First-principles data

At the r2SCAN+rVV10 with HSE06 band edges level, a WTeSe/PbFI van der Waals heterostructure (remark: this method failed a lab check: barrier for holes) shows a hole barrier from the lower sheet into the upper of -1.573 eV.
According to r2SCAN+rVV10 with HSE06 band edges, a TeO2/ZrSe2 van der Waals heterostructure (remark: this method failed a lab check: barrier for holes) has a hole barrier from the lower sheet into the upper of 0.643 eV.
According to r2SCAN+rVV10 with HSE06 band edges, TiNBr on MoSe2 (remark: unreliable, as it has next to no gap; this method failed a lab check: barrier for holes) has a hole barrier from the lower sheet into the upper of 1.333 eV.
According to r2SCAN+rVV10 with HSE06 band edges, a LaOCl/HfNCl van der Waals heterostructure (remark: this method failed a lab check: barrier for holes) has a hole barrier from the lower sheet into the upper of 0.580 eV.